Computed values

r2SCAN meta-GGA predicts that LuAl<sub>26</sub>B<sub>54</sub> (P6/mmm) has a net magnetic moment of 0.00 μB/formula unit.